Calculated properties

CdCr2SeS3 (Imm2); hybrid DFT (HSE06); net magnetic moment μ: 0.9 Bohr magnetons per atom
beta-K2CO3 (C2/c), point defect Sr(K), lattice site 4a (0 0 0), growth environment most favourable for its incorporation; r²SCAN with HSE06 band edges (remark: further charges may be stable); defect formation enthalpy with the Fermi energy at midgap: -0.06 eV